AsGeTa [P4/nmm, No. 129]
functional: DFT (r2SCAN)
unit cell volume (Z = 2): 101.6 Å³
volume per atom: 16.93 Å³

AlBiCl$_6$ [P2$_1$, No. 4]
functional: r2SCAN+rVV10
unit cell volume (Z = 2): 453.6 Å³

TaMo3 [Immm]
functional: DFT (r2SCAN)
unit cell volume (8 atoms): 129.6 Å³
volume per atom: 16.20 Å³

CdHfN$_2$ [R-3m, No. 166]
functional: DFT (LDA)
volume of the conventional unit cell (hexagonal axes): 145.2 Å³
number of formula units Z: 3